Calculated properties

SrPd2In (P63/mmc, No. 194) by SevenNet-l3i5 (machine-learned potential) (remark: without LO-TO splitting) => top optical phonon 151 cm⁻¹